DFT results

LuYSi2O7 in C2, #5
functional: mBJ
conduction-band effective mass: 1.97 m_e

CuGeTeO6 in C2/c, #15
functional: r2SCAN
bulk modulus K: 126 GPa